First-principles data

* LaLi3As2 (P-3m1, trigonal): r2SCANh magnetic moment 0.00 μB/formula unit
* Ba2Sr2Bi3SnO12 (R3): r2SCAN+rVV10 total magnetic moment per formula unit 0.00 μB
* CeEu2AuO6 (P-1): DFT-r2SCAN net magnetic moment 13.0 μB per formula unit
* Pu2FrCl6 (C2/m, monoclinic): r2SCAN+U total magnetic moment 11.00 μB per formula unit
* Al2RhMn (I4/mmm, tetragonal): DFT-r2SCAN magnetic moment 0.00 μB/formula unit
* V3C2 (R-3c, rhombohedral): DFT-PBEsol magnetic moment 0.00 μB per formula unit
* BiSrLi (Pnma, orthorhombic): DFT-r2SCAN net magnetic moment 0.00 μB per formula unit
* IrNiZr (Imma, orthorhombic): DFT-r2SCAN magnetic moment 0.00 μB/formula unit
* In2Co2Ir2ZrHf (P-4m2, tetragonal): DFT-HSE06 (remark: another spin order may be lower) total magnetic moment per formula unit 2.02 μB
* TaFeNi2 (P4/mmm): r2SCAN+rVV10 magnetic moment per formula unit 0.91 μB
* hexagonal FeInO3 (P63/mmc): r2SCAN+U magnetic moment 0.00 μB per formula unit
* Ti2MgBi2PbO9 (Cm, monoclinic): DFT-HSE06 net magnetic moment 0.00 μB per formula unit
* NaK2SbSeS3 (Cm, monoclinic): r2SCAN+rVV10 net magnetic moment 0.00 μB per formula unit
* Ni2CoFeB2 (Fmm2, orthorhombic): DFT-r2SCAN (remark: the magnetic order is undecided) net moment per formula unit 4.19 μB
* TiFe2O4 (C2/c, monoclinic): r2SCAN+U net magnetic moment 0.00 μB per formula unit
* Fe3CoPdMn (P3m1): DFT-HSE06 (remark: another spin order may be lower) magnetic moment per formula unit 14.62 μB